Calculated properties

Formula & Space group & Method & Result \\
\hline
I2IrY2 & P-3m1, no. 164 & r2SCAN+rVV10 & photon-energy span of the optically clear window above the lowest-lying plasmon mode 0.00 eV; hyperbolic bandwidth 0.19 eV; chroma √(a*² + b*²) 7; color coordinate L* 62; color coordinate a* -6; yellowness (b*) 2 \\
LiNb2O4 & Pnnm & r2SCAN meta-GGA & density 5.44 g/cm3; E$_{compound}$ − E$_{competing}$ phases 103 meV per atom; cohesive energy (E$_{coh}$) 6.27 eV per atom; electronic density of states at the Fermi level N(E$_{F}$) 0.47 per eV per atom \\